First-principles data

r²SCAN run on hexagonal Ce2 Ni12 P7 in P-6 finished: unit cell volume = 261.7 Å³, number of atoms in the cell = 21
rVV10 run on monoclinic Br2 Pt1 S1 in P21/m finished: unit cell volume (8 atoms) = 202.5 Å³